{"formula": "Ru₂NiCuAl₄", "sg": "Pmmm", "xc": "DFT-r2SCAN", "conventional cell volume (8 atoms) [Å³]": 102.8}